GaAs, Y migration by the vacancy mechanism, zinc-blende, on Ga's site, paired with a vacancy of Ga, charge -3 by DFT-HSE06 (remark: this method missed its lab check) -> migration barrier (in all three dimensions) 2.35 eV
PbBiO$_2$At in I4mm by DFT-r2SCAN -> mean electron effective mass 0.32 electron masses
YScZn2 in P4/mmm by DFT-r2SCAN -> plasma frequency 4.23 eV, rms Fermi velocity 4.07 ×10⁵ m/s, resistivity times mean free path 12.1 ×10⁻¹⁶ Ω m², lowest plasma frequency 4.10 eV, highest plasma frequency 4.48 eV, resistivity times mean free path along best axis 11.1 ×10⁻¹⁶ Ω m²
TlScS$_2$ in R$\bar{3}$m by DFT-r2SCAN -> energy above hull 0.0 meV/atom, cohesive energy 4.60 eV/atom, density 5.59 g/cm³, formation energy with spin-orbit coupling -1.553 eV/atom
ZnInCrS$_4$ in Imma by r2SCAN with spin–orbit coupling -> magnetic anisotropy constant 0.036 MJ/m³, magnetic anisotropy energy 0.031 meV per magnetic atom
CeCd3 in Fm-3m by DFT-r2SCAN -> formation energy -0.32 eV per atom
Rb$_2$YZn$_3$F$_{12}$ in R$\bar{3}$m by DFT-r2SCAN -> permittivity at 633 nm (ε1) 1.5, permittivity at 633 nm (ε2) 0.34
CsTiI$_3$ in C2/c by r2SCAN+U+rVV10 -> rms displacement along one axis at 0 K (Cs) 0.058 Å, rms displacement along one axis at 0 K (Ti) 0.052 Å, rms displacement along one axis at 0 K (I) 0.049 Å
Cu$_2$Al$_6$O$_5$(BO$_3$)$_4$ in Cm by DFT-r2SCAN -> shear modulus 79.4 GPa, Young's modulus 199 GPa, Poisson ratio 0.25, density 3.16 g/cm³, hydrostatic bulk modulus 134 GPa, universal anisotropy index 0.56
Zn$_3$Mo$_2$O$_9$ in P2$_1$/m, (0 0 1)-oriented surface by DFT-r2SCAN -> surface energy 0.50 J/m²
MgTeO$_4$ in P2/c, Mg on the Te site by r2SCAN with HSE06 band edges (remark: further charges may be stable) -> unpaired electrons (charge 0) 0.00, unpaired electrons (charge -1) 1, unpaired electrons (charge -2) 2
AgCu2SbTe4 in I-42m by r2SCAN+rVV10 -> resistivity times mean free path along worst axis 135 ×10⁻¹⁶ Ω m²
tysonite-type bismuth fluoride, (10$\bar{1}$1)-oriented surface, F termination above a half-occupied layer of F, a half-occupied layer of F and Bi by DFT-r2SCAN -> outer atoms move out from slab middle (F) -0.17 Å
Ca$_2$Y$_3$Te$_4$Cl$_2$ in P$\bar{3}$m1 by r2SCAN+rVV10 -> least plasma energy over polarisations 0.24 eV, ratio of the second-greatest to the greatest of the three principal plasma energies 1, share of sunlight that a flat surface absorbs 54 %, transmittance of daylight through a film 200 nm thick 14 %, plasmonic quality −ε1/ε2 at 555 nm 0.00, reflectance at 555 nm 6 %
indium(III) nitrate in Cc, holes by r2SCAN with spin–orbit coupling (remark: The holes are so heavy that they may hop rather than move in bands, which the calculation assumes) -> Seebeck coefficient at 600 K (doping 1e+18 per cm³) 757 μV/K, Seebeck coefficient at 600 K (doping 1e+19 per cm³) 558 μV/K, Seebeck coefficient at 600 K (doping 1e+20 per cm³) 359 μV/K, Seebeck coefficient at 600 K (doping 1e+21 per cm³) 150 μV/K
SnPSe in Pnna by rev-vdW-DF2 -> mean electron effective mass 0.45 electron masses
AgCu$_2$Sn$_4$ in R$\bar{3}$m by DFT-r2SCAN -> volume 21.4 Å³ per atom
C$_6$H$_5$O$_4$N$_3$ in P2$_1$/c by r2SCAN+rVV10 -> net magnetic moment 0.00 μB per atom
SrCrF6 in R-3m by MACE-MPA-0 (machine-learned potential) -> lowest optical phonon at the zone centre (negative if imaginary) 47.04 cm⁻¹
Zr(AsO4)F in C2/m by DFT-HSE06 -> calculated least direct gap 6.53 eV, calculated band gap with spin-orbit coupling 6.50 eV
Ca$_2$RhIr$_3$Ga$_4$ in P$\bar{4}$m2 by DFT-r2SCAN -> states at the Fermi level per eV per atom of its element (Ca 3d) 0.14, states at the Fermi level per eV per atom of its element (Rh 4d) 0.32, states at the Fermi level per eV per atom of its element (Ir 5d) 0.36, states at the Fermi level per eV per atom of its element (Ga 4s) 0.051, states at the Fermi level per eV per atom of its element (Ga 4p) 0.27
C$_4$H$_8$Br$_2$CdO$_4$Pb$_2$ in P$\bar{1}$ by r2SCAN+rVV10 -> electrons per atom (filled shells, Br 4p) 5.6, band centre from the valence band top (filled shells, Br 4p) -1.37 eV
Ba$_8$Au$_2$In$_3$ in Cmmm by DFT-r2SCAN -> mean Bader charge (Ba) 0.99 e, mean Bader charge (Au) -1.75 e, mean Bader charge (In) -1.48 e
PdSe(100) contacted by PtTe$_2$(0001) by r2SCAN+rVV10 with HSE06 band edges (remark: this method failed a lab check: a barrier's change between two metals on one substrate) -> electron barrier 0.21 eV, hole barrier 0.70 eV